Computed values

| Crystal | Symmetry | Functional | Result |
|---|---|---|---|
| ScCo5 | P6/mmm | GGA-PBEsol | unit cell volume (6 atoms) 74.37 Å³ |
| Na4Ti11O24 | C2/m | r²SCAN | unit cell volume 1883 Å³; number of formula units Z 4 |
| ScGe2SbSeS4 | Cm | PET-OMat-S (machine-learned potential) | unit cell volume 432.1 Å³; number of atoms in the cell 18; volume per atom 24.01 Å³ |
| BeZn3Te2S2 | C2 | r²SCAN | unit cell volume 355.2 Å³; number of atoms in the cell 16 |